DFT results

pentafluorophenylsilver (AgC6F5) (Cmcm), S_F center, 8g (0.24, 0.4, 0.25); hybrid DFT (HSE06); transition level above valence band (0/-1): 1.80 eV; transition level below conduction band (0/-1): 2.19 eV
Rb3Hg2F7 (I4/mmm); DFT (r2SCAN); mean Bader basin volume (Rb): 27.0 Å³; mean Bader basin volume (Hg): 17.3 Å³; mean Bader basin volume (F): 16.6 Å³
monoclinic aluminum molybdate; BLYP; calculated band gap: 3.62 eV
NaLuSiO4 (Pnma); hybrid DFT (HSE06); calculated band gap: 6.14 eV
CaTi4O9 (P4/n); DFT (r2SCAN); distance to the next valence band: 0.00 eV
Ba3Ga2Ge4 (C2/m); DFT (r2SCAN); mean Bader charge (Ba): 1.19 e; mean Bader charge (Ga): -0.29 e; mean Bader charge (Ge): -0.74 e
Li4NbO5 (P-1); DFT (r2SCAN) (remark: the magnetic order is undecided); largest atomic moment: 0.54 μB; lead of parallel spins over the best other order: 1 meV per magnetic atom
YCuSnTe3 (Pnma); r2SCAN+rVV10; mean Bader charge (Y): 1.81 e; mean Bader charge (Cu): 0.12 e; mean Bader charge (Sn): 0.83 e; mean Bader charge (Te): -0.92 e